Simulation summary

Compound & Symmetry & Method & CIE L* & Color coordinate a* & Colour coordinate b* & Chroma C* \\
\hline
TaIr2Pd & P4/mmm & r2SCAN & 82 & -2 & -3 & 3 \\